Calculations on MgSiAlTiOx glass (Mg:Si:Al:Ti = 36:32:22:10) with HSE06 (remark: a learned potential made the glass) yield a theoretical bandgap energy with band tails included of 4.813 eV. Calculations on SiSrAlOx glass (Si:Sr:Al = 42:34:24) with HSE06 (remark: a learned potential made the glass) yield a theoretical bandgap energy with band tails included of 5.257 eV.